[r2SCAN] Nb3Rh2Au [P4/mmm]: E_f = -0.35 eV atom⁻¹
[r2SCAN+rVV10] Pd(AsF6)2 [P-1]: ρ = 4.38 g cm⁻³, E_hull (compound itself excluded from the hull) = -52 meV per atom, cohesive energy per atom = 3.55 eV atom⁻¹
[r2SCAN+rVV10] orthorhombic C₃H₁₀N₂O₂ [Pna2₁, orthorhombic]: E_f = -0.48 eV atom⁻¹
[r2SCAN] monoclinic TiMoSb₄ [Cm, monoclinic]: mean atoms-in-molecules (AIM) charge on Ti = 1.27 e, mean atoms-in-molecules (AIM) charge on Mo = 0.35 e, mean atoms-in-molecules (AIM) charge on Sb = -0.40 e
[r2SCAN] hexagonal Mo₂Mn₃Fe [P6₃/mmc, hexagonal]: absolute value of eQV_zz/h at the manganese nucleus = 17.0 MHz, highest ν_NQR(Mn) = 5.11 MHz, principal EFG component Vzz at the Fe site = -3.85 ×10²¹ V/m², iron electric field gradient (EFG) asymmetry parameter = 0.27
[r2SCAN+rVV10 with HSE06 band edges] P213 RuSi(100) on P2/c ZnWO4(010): valence band offset Ev(RuSi) − Ev(ZnWO₄) = 3.68 eV, conduction band offset Ec(RuSi) − Ec(ZnWO₄) = 0.0266 eV
[r2SCAN] orthorhombic K₂GeOS₂ [Cmc2₁, orthorhombic]: flatness of the Wulff polyhedron = 1.539, proportion of the equilibrium particle surface occupied by the dominant facet type = 41 %, Wulff-averaged surface energy = 0.20 J/m², E_f of a 5 nm nanoparticle = -1.316 eV atom⁻¹
[r2SCAN] tetragonal Zr₄CoGa [P4/mcc, tetragonal]: E_f = -0.32 eV atom⁻¹